Calculated properties

* Li$_4$Pd$_3$O$_8$ (R$\bar{3}$m, No. 166): r²SCAN magnetic moment per formula unit 0.00 μB
* Na$_7$Fe$_3$O$_8$ (C2, No. 5): r²SCAN magnetic moment per formula unit 0.00 μB